Computed values

hexagonal sodium sulfide (space group #194) | r2SCAN+rVV10 | cell volume (6 atoms): 118.5 Å³ | volume per atom: 19.75 Å³
beta-LiPb (space group Pm-3m) | r²SCAN | cell volume (Z = 1): 44.38 Å³
cubic Al₄PN₃ (space group #215) | GGA-PBEsol | cell volume: 101.5 Å³ | number of formula units Z: 1
Ru2RhAl (space group P4/mmm) | r²SCAN | cell volume (Z = 1): 54.86 Å³
empressite (AgTe) | rev-vdW-DF2 | cell volume (32 atoms): 836.2 Å³ | volume per atom: 26.13 Å³
tetragonal Tl₂SeCl₄Br₂ (space group #139) | r²SCAN | cell volume: 513.5 Å³ | number of atoms in the cell: 18
orthorhombic SnGa₃Ag₂Zr₂ (space group #69) | SevenNet-0 (machine-learned potential) (remark: doubtful: it relaxed to a cell whose proportions differ from the given one's by over 8%) | cell volume: 607.8 Å³ | number of atoms in the cell: 32
Sb3AsO6 (space group R-3m) | r2SCAN+D4 | cell volume (hexagonal axes, 60 atoms): 1021 Å³
γ'-molybdenum monocarbide (space group #194) | revTPSS | cell volume (Z = 4): 82.72 Å³
trigonal In₄Te₂SeS (space group #156) | optB88-vdW | cell volume: 264.3 Å³ | number of formula units Z: 1 | volume per atom: 33.03 Å³
tetragonal Ru₆NbTi (space group #123) | PET-OMAD-S (machine-learned potential) | cell volume: 112.1 Å³ | number of formula units Z: 1
ScTi3Mn8 (space group C2/m) | r²SCAN | cell volume (Z = 4): 717.6 Å³
monoclinic Sc₃SeS₃ (space group #8) | r²SCAN | cell volume (14 atoms): 295.1 Å³
BeZn2Se2Te (space group P3m1) | HSE | cell volume: 137.2 Å³ | number of formula units Z: 1 | volume per atom: 22.87 Å³
cubic Ag₃Pt (space group #221) | r²SCAN | cell volume: 66.90 Å³ | number of formula units Z: 1
cubic AlTi₇N₂ (space group #225) | rMS-RPBEl | cell volume: 574.8 Å³ | number of atoms in the cell: 40
trigonal Al₃GaSc₂P₆ (space group #157) | r2SCAN-L | cell volume: 265.7 Å³ | number of atoms in the cell: 12
cubic Tl₃Sm (space group #221) | GGA-PBEsol | cell volume: 107.4 Å³ | number of atoms in the cell: 4
cubic Ni₃CoGe₈ (space group #221) | r²SCAN | cell volume: 180.6 Å³ | number of atoms in the cell: 12 | volume per atom: 15.05 Å³
trigonal Cu₂MgCaAs₂ (space group #164) | MACE-MPA-0 (machine-learned potential) | cell volume (Z = 1): 111.0 Å³
orthorhombic TiZr₃O₈ (space group #38) | GGA-PBE | cell volume (24 atoms): 270.1 Å³ | volume per atom: 11.26 Å³
trigonal Sn₅S₃Se₆Te (space group #156) | rev-vdW-DF2 | cell volume: 387.2 Å³ | number of formula units Z: 1 | volume per atom: 25.82 Å³
cubic GaCuY₂ (space group #225) | r²SCAN | cell volume (Z = 4): 351.7 Å³
triclinic Ga₂InPSbAs (space group #1) | r²SCAN | cell volume: 153.5 Å³ | number of atoms in the cell: 6
trigonal LaScB₆H₂₄ (space group #163) | r2SCANh | cell volume (Z = 2): 666.2 Å³
wurtzite SiGe | MACE-MPA-0 (machine-learned potential) | cell volume (4 atoms): 87.48 Å³ | volume per atom: 21.87 Å³
Ca2PtP (space group Amm2) | GGA-PBEsol | cell volume (Z = 2): 179.2 Å³
tetragonal Zn₂Hg₂MgSe₅ (space group #119) | r²SCAN | cell volume: 520.7 Å³ | number of atoms in the cell: 20
CdHgSTe (space group P2) | PET-OMat-S (machine-learned potential) | cell volume: 339.7 Å³ | number of formula units Z: 3
rhombohedral SnTiZn₂O₆ (space group #146) | MACE-MPA-0 (machine-learned potential) | cell volume (hexagonal axes): 341.4 Å³ | number of formula units Z: 3 | volume per atom: 11.38 Å³
trigonal In₃P₂As (space group #156) | DFT-LDA | cell volume: 153.4 Å³ | number of formula units Z: 1 | volume per atom: 25.57 Å³
trigonal Ga₂La₃Se₇ (space group #143) | r2SCAN+rVV10 | cell volume: 628.1 Å³ | number of formula units Z: 2